Simulation summary

RhHg₂ (No. 123)
functional: r2SCAN
elastic constant (C11): 187 GPa
elastic constant (C12): 35.5 GPa
elastic constant (C13): 82.9 GPa
elastic constant (C33): 180 GPa
elastic constant (C44): 54.6 GPa
elastic constant (C66): 17.6 GPa

Cs₃FeSe₃ (No. 64)
functional: HSE06
calculated least direct gap: 2.41 eV

cubic indium digermanate, +1.2% [110] uniaxial strain
functional: r2SCAN
energy relative to the unstrained cell: 0.964 meV/atom
uniaxial stress, positive in tension: 2.621 GPa

Cs₃LiCe₂Se₆ (No. 12)
functional: r²SCAN+rVV10
calculated band gap: 1.22 eV